rhombohedral CaReF6 (R-3), +2% equibiaxial strain in (11-20), other strain components zero
functional: HSEsol
largest spin moment on one atom: 1.784 μB

Zr2V3Co (R-3m)
functional: r2SCAN meta-GGA
reflectance (450 nm): 55 %
reflectance (550 nm): 61 %
reflectance (633 nm): 63 %
reflectance (650 nm): 64 %

trigonal ordered NbTe0.5Se1.5 (P3m1)
functional: HSE06 hybrid DFT
calculated band gap: 0.0 eV

HfNiZnAl (F-43m)
functional: r2SCAN meta-GGA
calculated band gap: 0.0 eV

tetragonal Y5Cu4Au (P4/mmm)
functional: r2SCAN meta-GGA
interband ε2 (3 eV): 6.2
interband ε2 (5 eV): 8.4

RbAuSeTe2 (C2/c)
functional: DFT-LDA
calculated band gap: 0.3 eV

monoclinic Pd3PtSb (C2/m), Sb-121 Mossbauer data
functional: r2SCAN meta-GGA
isomer shift against InSb (Sb): 1.39 mm/s
quadrupole coupling (Sb): -3.32 mm/s
field gradient Vzz (Sb): 7.58 ×10²¹ V/m²
field gradient's asymmetry (Sb): 0.64

orthorhombic CrMoO4 (Cmmm)
functional: r2SCAN+U
mean field temperature: 273 K
magnon bandwidth: 170 meV

monoclinic Ba3LaPt2O9 (100) (C2/c), terminated by 2 O, with O beneath
functional: r2SCAN meta-GGA
work function: 4.7 eV

LaSc(PO4)2 (P-3m1)
functional: r2SCAN meta-GGA
r2SCAN gap without the coupling: 4.45 eV

a-Al22.4B13.8Si3.1O60.6
functional: r2SCAN+rVV10
remark: a learned potential made the glass
density: 2.720 g/cm³
Young's modulus: 108.617 GPa
mean coordination of the cations: 4.055
mean bond length: 1.684 Å
formation energy: -2.932 eV/atom

UAsS (P4/nmm)
functional: r2SCAN meta-GGA
sizes of spin moments (with spin-orbit coupling, U): 2.22 μB
net spin moment (with spin-orbit coupling): 2.51 μB per formula unit

CaMg3SiN4 (I41/a), N vacancy, site 16f at 0.1 0.42 0.45
functional: r2SCAN with HSE06 band edges
remark: further charges may be stable
zero phonon line (electron capture at charge +2): 2.66 eV
relaxation energy (electron capture at charge +2): 0.86 eV
mean phonon energy (electron capture at charge +2): 61 meV
lower bound on the Huang Rhys factor (electron capture at charge +2): 14.2
classical barrier to nonradiative capture (electron capture at charge +2): 0.93 eV
emission peak if radiative (electron capture at charge +2): 1.80 eV

triclinic Mg2Au4Se5S3 (P1)
functional: PET-OMat-S (machine-learned potential)
formation energy: -0.4 eV/atom

tetragonal Sr4SbAsO (I4mm), carbon replacing arsenic
functional: r2SCAN+rVV10 with HSE06 band edges
zero phonon line (hole capture at charge -1): 0.94 eV
relaxation energy (hole capture at charge -1): 0.43 eV
mean phonon energy (hole capture at charge -1): 27 meV
lower bound on the Huang Rhys factor (hole capture at charge -1): 15.9
classical barrier to nonradiative capture (hole capture at charge -1): 0.15 eV
emission peak if radiative (hole capture at charge -1): 0.51 eV

Hf7TiO16 (P1)
functional: r2SCAN meta-GGA
mean phonon frequency (Hf): 163 cm-1
mean phonon frequency (Ti): 290 cm-1
mean phonon frequency (O): 465 cm-1

hexagonal SrZrSi3O9 (P-6c2), 300 K
functional: r2SCAN meta-GGA
lattice thermal conductivity within one 100 nm grain (a): 2.0 W/(m K)
lattice thermal conductivity within one 100 nm grain (b): 2.0 W/(m K)
lattice thermal conductivity within one 100 nm grain (c): 3.0 W/(m K)

hexagonal LaPtGa (P63/mmc)
functional: r2SCAN meta-GGA
absorption of a small sphere in water (400 to 700 nm): 25 μm²/μm³
absorption of a small sphere in water (700 to 1350 nm): 6.0 μm²/μm³

orthorhombic cesium ruthenate(VI) (Pnma)
functional: r2SCAN+DMFT at 600 K with no U on the anions
remark: as a metal, which may be false
gap of the paramagnet in DMFT's optics: 0.0 eV

R-3c AlF3(01-12) on P-31m CdAs2O6(10-10)
functional: r2SCAN+rVV10
work of separation: 1.34 J/m²
shortest distance across: 1.87 Å
interface dipole: 1.50 eV

orthorhombic Zr4Fe3Rh (Pmmm)
functional: r2SCAN meta-GGA
mean Bader charge (Zr): 1.31 e
mean Bader charge (Fe): -1.18 e
mean Bader charge (Rh): -1.71 e

Fm-3m Rb2S(110) on I4/mmm BaO2(001)
functional: r2SCAN+rVV10
work of separation: 0.43 J/m²
shortest distance across: 2.66 Å
interface dipole: -0.29 eV

rhombohedral titanium(IV) selenide (R-3m)
functional: r2SCAN+rVV10
electrons per atom (filled shells, Ti 3d): 2.7
band centre from the Fermi level (filled shells, Ti 3d): -2.99 eV
electrons per atom (filled shells, Se 4p): 4.5
band centre from the Fermi level (filled shells, Se 4p): -2.97 eV

tetragonal Pu2H5 (I41/amd)
functional: r2SCAN meta-GGA
states at Fermi level with spin-orbit coupling: 0.48 per eV per atom